Task: estimate the DFT-PBEsol result for CrRu5 [P4/mmm].
Answer: cell volume (6 atoms) 78.43 Å³ and volume per atom 13.07 Å³

Q: What does TPSS give for cubic lead hafnate?
A: The cell volume (5 atoms) is 70.30 Å³ and the volume per atom is 14.06 Å³.

Q: What does r²SCAN+U give for orthorhombic CoKRbO3 [Ama2]?
A: The cell volume (Z = 4) is 453.6 Å³.

Q: What does SevenNet-0 (machine-learned potential) give for blue gold (In2Au)?
A: The cell volume (Z = 4) is 299.4 Å³.

Task: estimate the DFT-PBEsol result for tetragonal CdHfSc4 [P4/mmm].
Answer: cell volume 134.0 Å³ and number of formula units Z 1

Task: estimate the rev-vdW-DF2 result for rhombohedral PtPd2Te3Se3 [R3].
Answer: cell volume (hexagonal axes) 622.6 Å³ and number of atoms in the cell 27

Task: estimate the DFT (r2SCAN) result for LaNiZn [P-62m].
Answer: cell volume (9 atoms) 177.6 Å³

Q: What does PBE+D3(BJ) give for alpha-quartz silica?
A: The cell volume (Z = 3) is 113.4 Å³.

Q: What does DFT (r2SCAN) give for LiSn [P2/m]?
A: The cell volume is 123.4 Å³ and the number of formula units Z is 3.

Q: What does MACE-MPA-0+D3(BJ) (machine-learned potential) give for trigonal InAl2Si3C3N3 [P31m]?
A: The cell volume is 132.1 Å³ and the number of atoms in the cell is 12.

Q: What does SCAN+rVV10 give for monoclinic Ga2In3As4P [Cm] (remark: doubtful: the cell isn't fully relaxed)?
A: The cell volume is 503.7 Å³ and the number of formula units Z is 2.

Task: estimate the DFT (r2SCAN) result for tetragonal Au5Ti3 [P4/mmm].
Answer: cell volume 136.0 Å³ and number of formula units Z 1